Crystal & Functional & Remark & Result \\
\hline
ZnSnAs₂ (110)/AlAs (110) interface & r²SCAN+rVV10 & not checked against measurements & VBM of ZnSnAs₂ relative to AlAs 0.62 eV; CBM of ZnSnAs₂ relative to AlAs -0.77 eV \\
BaF₂ (110)/Ba₄Ta₂O₉ (0001) interface & r²SCAN+rVV10 with HSE06 band edges & - & VBM of BaF₂ relative to Ba₄Ta₂O₉ -3.01 eV; CBM of BaF₂ relative to Ba₄Ta₂O₉ 0.228 eV \\
I-42d AgInTe2(001) on F-43m AgI(100), fit 2 & r²SCAN+rVV10 with HSE06 band edges & not checked against measurements & VBM of AgInTe₂ relative to AgI 0.38 eV; CBM of AgInTe₂ relative to AgI -1.10 eV \\
Ca₂PI (0001)/Bi₂Te₂Se (0001) interface & r²SCAN+rVV10 with HSE06 band edges & - & VBM of Ca₂PI relative to Bi₂Te₂Se -0.107 eV; CBM of Ca₂PI relative to Bi₂Te₂Se 1.92 eV \\
BAs (111)B/HfSiO₄ (100) interface & r²SCAN+rVV10 with HSE06 band edges & - & VBM of BAs relative to HfSiO₄ 5.08 eV; CBM of BAs relative to HfSiO₄ -0.46 eV \\
P42/mnm MgF2(100) on I4/mmm SrO2(001) & r²SCAN+rVV10 with HSE06 band edges & - & VBM of MgF₂ relative to SrO₂ -5.40 eV; CBM of MgF₂ relative to SrO₂ -0.48 eV \\
I-42d AgAlSe2(110) on I-42d AgGaSe2(110), fit 2 & r²SCAN+rVV10 with dielectric-dependent hybrid r²SCAN band edges & not checked against measurements & VBM of AgAlSe₂ relative to AgGaSe₂ -0.41 eV; CBM of AgAlSe₂ relative to AgGaSe₂ 0.77 eV \\
InAs (110)/CdSnAs₂ (110) interface & hybrid DFT (HSE06) & not checked against measurements & VBM of InAs relative to CdSnAs₂ -0.06 eV; CBM of InAs relative to CdSnAs₂ 0.04 eV \\
Ca₂SiO₄ (010)/YTaO₄ (001) interface & r²SCAN+rVV10 with HSE06 band edges & - & VBM of Ca₂SiO₄ relative to YTaO₄ 1.23 eV; CBM of Ca₂SiO₄ relative to YTaO₄ 1.52 eV \\
YCuS₂ (100)/Ge (100) interface & r²SCAN+rVV10 with HSE06 band edges & - & VBM of YCuS₂ relative to Ge -1.82 eV; CBM of YCuS₂ relative to Ge 0.159 eV \\
PtO₂ (100)/Ga₂AsP (112) [zincblende (110)] interface & r²SCAN+rVV10 with HSE06 band edges & - & VBM of PtO₂ relative to Ga₂AsP -0.625 eV; CBM of PtO₂ relative to Ga₂AsP -0.272 eV \\
R-3m LiCoO2(10-14) on F-43m ZnS(110) & r²SCAN+rVV10 with HSE06 band edges & - & VBM of LiCoO₂ relative to ZnS -0.19 eV; CBM of LiCoO₂ relative to ZnS 0.66 eV \\
MgO (100)/PrN (100) interface & r²SCAN+rVV10 with HSE06 band edges & 4f levels left out & VBM of MgO relative to PrN -2.90 eV; CBM of MgO relative to PrN 3.38 eV \\
CuBr (110)/ZnGeAs₂ (110) interface & r²SCAN+rVV10 with HSE06 band edges & this method missed its lab check & VBM of CuBr relative to ZnGeAs₂ -0.60 eV; CBM of CuBr relative to ZnGeAs₂ 0.57 eV \\
KHoS₂ (0001)/Rb₂PtS₂ (011) interface & r²SCAN+rVV10 with HSE06 band edges & 4f levels left out & VBM of KHoS₂ relative to Rb₂PtS₂ -0.591 eV; CBM of KHoS₂ relative to Rb₂PtS₂ 0.179 eV \\
Cmcm DyCl3(001) on P63mc ZnO(10-10) & r²SCAN+rVV10 with HSE06 band edges & 4f levels left out & VBM of DyCl₃ relative to ZnO -0.723 eV; CBM of DyCl₃ relative to ZnO 1.54 eV \\
I41/a ZrGeO4(001) on Pn-3m SiC2N4(100) & r²SCAN+rVV10 with HSE06 band edges & - & VBM of ZrGeO₄ relative to SiC₂N₄ -1.44 eV; CBM of ZrGeO₄ relative to SiC₂N₄ -1.18 eV \\
CdP₂ (100)/Ge (110) interface & r²SCAN+rVV10 with HSE06 band edges & - & VBM of CdP₂ relative to Ge -1.17 eV; CBM of CdP₂ relative to Ge 0.280 eV \\
Sr₄As₂O (101)/AgInTe₂ (001) interface & r²SCAN+rVV10 with HSE06 band edges & - & VBM of Sr₄As₂O relative to AgInTe₂ -0.422 eV; CBM of Sr₄As₂O relative to AgInTe₂ 0.530 eV \\
Pnma Mg2SiO4(010) on P63/m Ca5P3O12F(10-11) & r²SCAN+rVV10 with HSE06 band edges & - & VBM of Mg₂SiO₄ relative to Ca₅P₃O₁₂F 0.0672 eV; CBM of Mg₂SiO₄ relative to Ca₅P₃O₁₂F -0.696 eV \\
Ag₂O (110)/KErS₂ (101̄4) interface & r²SCAN+rVV10 with HSE06 band edges & 4f levels left out & VBM of Ag₂O relative to KErS₂ 0.0268 eV; CBM of Ag₂O relative to KErS₂ -2.14 eV \\
Ar (111)/GeSb₂Te₄ (0001) interface & r²SCAN+rVV10 with HSE06 band edges & - & VBM of Ar relative to GeSb₂Te₄ -6.37 eV; CBM of Ar relative to GeSb₂Te₄ 3.81 eV \\
I4/mcm KInTe2(211) on Fm-3m ScN(100) & r²SCAN+rVV10 with HSE06 band edges & - & VBM of KInTe₂ relative to ScN -0.20 eV; CBM of KInTe₂ relative to ScN 0.48 eV \\
SiC (110) [F4̄3m]/LaRhO₃ (100) interface & r²SCAN+rVV10 with HSE06 band edges & - & VBM of SiC relative to LaRhO₃ 0.296 eV; CBM of SiC relative to LaRhO₃ 0.373 eV \\